hybrid DFT (HSE06) run on NiTa2O6 (nickel tantalum oxide) in P42/mnm, no. 136, (100)-oriented surface, slab thickness = 4.7 Å finished: surface energy = 1.1 J/m2